Calculated properties

Within r2SCAN with HSE06 band edges, a lanthanum vacancy in La1 O12 Sb5 [No. 166] (remark: further charges may be stable) is found to have an E(3-/0) - E$_{VBM}$ of 0.64 eV and an E$_{CBM}$ - E(3-/0) of 4.06 eV.
Within HSE, an oxygen vacancy in Ba2 O6 Sr1 Te1 [No. 148] (remark: further charges may be stable) is found to have an E(0/2+) - E$_{VBM}$ of 2.57 eV and an E$_{CBM}$ - E(0/2+) of 2.71 eV.
A magnesium–yttrium defect pair ($\mathrm{Mg_{Hf}}$–$\mathrm{Y_{Hf}}$) in Hf1 O4 Zr1 [No. 7] (ordered alloy) was studied in PBE0 (remark: the host may rearrange around Mg_Hf–Y_Hf(+1); Mg_Hf–Y_Hf can rearrange into a lower defect), where its E(0/+) - E$_{VBM}$ equals 1.03 eV.
Within r2SCAN+rVV10 with HSE06 band edges, lithium at the strontium position in Mg2 Sb2 Sr1 [No. 164] is found to have an E(-/0) - E$_{VBM}$ of 0.04 eV and an E$_{CBM}$ - E(-/0) of 1.47 eV.
Boron at the germanium position in Ge1 Nb1 Rh1 [No. 216] was studied in HSE (remark: further charges may be stable), where its E(-/+) - E$_{VBM}$ equals 0.26 eV and its E$_{CBM}$ - E(-/+) equals 1.08 eV.
An indium-on-cadmium antisite defect in Ag1 Cd2 In1 S4 [No. 121] was studied in HSE, where its E(0/+) - E$_{VBM}$ equals 1.74 eV and its E$_{CBM}$ - E(0/+) equals 0.03 eV.
Hydrogen in an interstitial position in Ba4 O10 Ti3 [No. 42] was studied in r2SCAN with HSE06 band edges, where its E(-/+) - E$_{VBM}$ equals 3.19 eV and its E$_{CBM}$ - E(-/+) equals 0.65 eV.
Within r2SCAN+rVV10 with HSE06 band edges, a tellurium vacancy in Be1 Hg2 Te3 [No. 36] (Wyck. 8b, frac. coords. 0.15 0.19 0.39) is found to have an E(0/2+) - E$_{VBM}$ of 0.10 eV, an E$_{CBM}$ - E(0/2+) of 1.12 eV, an E(2-/0) - E$_{VBM}$ of 0.87 eV and an E$_{CBM}$ - E(2-/0) of 0.35 eV.
Thulium at the scandium position in Al7 N8 Sc1 [No. 8] was studied in r2SCAN with HSE06 band edges (remark: 4f levels left out), where its E(0/+) - E$_{VBM}$ equals 0.73 eV and its E$_{CBM}$ - E(0/+) equals 4.62 eV.
Within HSE, an oxygen vacancy in Ba2 Hf3 O8 [No. 12] (8j, frac. coords. 0.09 0.22 0.89) is found to have an E(+/2+) - E$_{VBM}$ of 3.41 eV, an E$_{CBM}$ - E(+/2+) of 2.29 eV, an E(0/+) - E$_{VBM}$ of 4.42 eV, an E$_{CBM}$ - E(0/+) of 1.28 eV, an E(-/0) - E$_{VBM}$ of 5.54 eV and an E$_{CBM}$ - E(-/0) of 0.16 eV.
Lead at the hafnium position in amorphous hafnium-silicon-nitrogen-oxygen (18.2 at.% Hf, 18.2 at.% Si, 18.2 at.% N and 45.5 at.% O) (average over sites) was studied in HSE (remark: this method failed its lab check in oxides; a learned potential made the glass), where its E(-/0) - E$_{VBM}$ equals 1.72 eV, its E$_{CBM}$ - E(-/0) equals 2.67 eV, its E(2-/-) - E$_{VBM}$ equals 1.32 eV, its E$_{CBM}$ - E(2-/-) equals 3.07 eV, its E(2-/0) - E$_{VBM}$ equals 1.52 eV and its E$_{CBM}$ - E(2-/0) equals 2.87 eV.
Within r²SCAN, a carbon–calcium defect pair ($\mathrm{C_{Ga}}$–$\mathrm{Ca_{Ga}}$) in Ga1 N1 is found to have an E(0/+) - E$_{VBM}$ of 0.31 eV.